Computed values

Formula; Method; Remark; Calculated Tauc gap [eV]; Refractive index at 633 nm
a-HfO₂-TiO₂ (molar ratio 50:50); r2SCAN with HSE06's shift; a learned potential made the glass; 4.201; 2.251